According to r²SCAN+U, Ru₃O₈ in #14 has a unit cell volume of 237.4 Å³ and a number of formula units Z of 2.
At the r²SCAN level, Cd2Ta2O7 in C2/m shows a unit-cell volume (22 atoms) of 340.1 Å³.
According to HSE, Ba₂PdTiO₆ in #225 has a unit-cell volume of 504.0 Å³ and a number of atoms in the cell of 40.
At the GGA-PBEsol level, Co₂Ag in #139 shows a unit cell volume (6 atoms) of 75.48 Å³.
According to MACE-MPA-0 (machine-learned potential), Ta₂CrFe in #131 has a unit cell volume (Z = 4) of 232.9 Å³.
At the r²SCAN level, Hf3Hg2N2 in R-3m shows a cell volume V (hexagonal axes) of 331.0 Å³, a number of atoms in the cell of 21 and a volume per atom of 15.76 Å³.
According to HSE, W2RuCu in Cmmm has a unit cell volume (Z = 2) of 113.3 Å³.
At the PBE+D3 level, Ag₂Se in #139 shows a conventional cell volume (Z = 2) of 129.6 Å³.
At the CHGNet 0.3.0 (machine-learned potential) level, stannite Cu₂CdSnSe₄ in #121 shows a unit cell volume of 406.4 Å³, a number of atoms in the cell of 16 and a volume per atom of 25.40 Å³.
According to r²SCAN+rVV10, BrF₃ in #36 (remark: doubtful: it relaxed to a cell whose proportions differ from the given one's by over 8%) has a unit cell volume (16 atoms) of 234.0 Å³.
At the r²SCAN level, Co₁₆Al₁₅B in #12 shows a unit cell volume (Z = 2) of 712.3 Å³ and a volume per atom of 11.13 Å³.
At the GGA-PBEsol level, In₂HfBr₂I₄ in #12 shows a unit cell volume of 638.7 Å³ and a number of atoms in the cell of 18.